DFT results

Q: What does r2SCAN+rVV10 give for BaVO3Cl (space group Pnma)?
A: The formation energy is -2.94 eV atom⁻¹.

Task: estimate the WC result for the yttrium copper tin sulfide YCuSnS3 (space group Ama2) (remark: doubtful: it includes the strain energy of another functional's geometry).
Answer: formation energy -1.12 eV atom⁻¹